{"compound": "monoclinic Au2 La3 Sn2", "space_group": "C2/m", "method": "r2SCAN", "elastic constant (C11) [GPa]": 99.4, "elastic constant (C12) [GPa]": 52.9, "elastic constant (C13) [GPa]": 44.1, "elastic constant (C22) [GPa]": 96.4, "elastic constant (C23) [GPa]": 55.8, "elastic constant (C33) [GPa]": 103}
{"compound": "cubic Be3 Ge3 Mn4 O12 Se1", "space_group": "P-43n", "method": "r²SCAN+U and HSE06", "remark": "signs depend on the cell's orientation", "piezoelectric stress coefficient (e14) [C/m²]": 0.13}
{"compound": "full-Heusler Sr2AuBi", "method": "r²SCAN+rVV10", "vibrational free energy (50 K) [meV/atom]": 11, "vibrational free energy (100 K) [meV/atom]": 0.0, "vibrational free energy (200 K) [meV/atom]": -38, "vibrational free energy (298 K) [meV/atom]": -88, "vibrational free energy (600 K) [meV/atom]": -286, "vibrational free energy (1000 K) [meV/atom]": -609}
{"compound": "MgGa2S4", "space_group": "C2/c", "method": "r2SCAN", "formation energy [eV per atom]": -1.08}
{"compound": "tetragonal Ga2 Pt9 Sc1", "space_group": "P4/mmm", "method": "r2SCAN", "formation energy [eV per atom]": -0.69}
{"compound": "CuAl (001) on top of Ti (0001)", "method": "r²SCAN+rVV10", "work of separation [J/m²]": 3.66, "shortest distance across [Å]": 2.55, "contact potential [eV]": -0.70}
{"compound": "Cu2ZnSiSe4", "space_group": "I-4", "method": "GW (G₀W₀@r²SCAN)", "quasiparticle weight at valence top": 0.72, "quasiparticle weight at conduction bottom": 0.79}
{"compound": "calcia", "system": "geometry optimized with r2SCAN", "method": "r²SCANh", "calculated least direct gap [eV]": 5.48, "experiment": "smallest direct gap 6.88 eV (NaCl type, single crystal, 2 K, direct gap at X point)"}